DFT results

1. NaCaPuCl6 (P-31c): hybrid DFT (HSE06) calculated bandgap energy 3.67 eV
2. rhombohedral GeC (R3m), lattice parameters set to SiC values: DFT (r2SCAN) calculated bandgap energy 2.29 eV
3. Cu2CoSiO5 (C2/m): r2SCAN+U calculated bandgap energy 1.07 eV
4. GeSe0.067Te0.933 (R3m), random alloy: hybrid DFT (HSE06) calculated bandgap energy 0.74 eV
5. cubic V2Pd (Fd-3m): hybrid DFT (HSE06) calculated bandgap energy 0.00 eV
6. monoclinic HfO2 (P21/c), +2% biaxial strain in the (010) plane, other dimensions held: hybrid DFT (HSE06) calculated bandgap energy 5.71 eV [experiment: unstrained HfO2 (monoclinic, P21/c): band gap = 5.8 eV]
7. α-Ta2C (P-3m1), -4.5% equibiaxial strain in (10-10): hybrid DFT (HSE06) calculated bandgap energy 0.00 eV [experiment: unstrained Ta2C (P-3m1): band gap = 0 eV (a metal, no gap)]
8. monoclinic KAgBeCl4 (P21/m): hybrid DFT (HSE06) calculated bandgap energy 5.11 eV
9. monoclinic BaSrCoO4 (P21/m): hybrid DFT (HSE06) calculated bandgap energy 3.29 eV
10. monoclinic ordered Mg0.8Zn0.2Se0.2Te0.8 (Cm), +1.5% equibiaxial strain in (001): r2SCAN+D4 calculated bandgap energy 2.55 eV
11. orthorhombic Li5PuSe4 (Immm): hybrid DFT (HSE06) calculated bandgap energy 2.84 eV
12. tetragonal Ba3YIn4 (P4/mmm): DFT (r2SCAN) calculated bandgap energy 0.00 eV